crystal, symmetry, method, powder d_eff [pm/V], largest nonlinear optical coefficient d with fundamental and second harmonic polarised in the same direction [pm/V], Miller δ [pm/V]
aluminium selenide (Al2Se3), No. 9, r2SCAN meta-GGA, 5.05, 8.96, 0.062